According to r2SCAN, Ba2Rh2Al in R-3m has a cell volume V (hexagonal axes, 15 atoms) of 490.2 Å³.

According to r2SCAN, Si in Ia-3 has a cell volume V (16 atoms) of 293.8 Å³.